- Ti3PdC (#63): r²SCAN second-order elastic constant C11 277 GPa, second-order elastic constant C12 131 GPa, second-order elastic constant C13 100 GPa, second-order elastic constant C22 226 GPa, second-order elastic constant C23 118 GPa, second-order elastic constant C33 313 GPa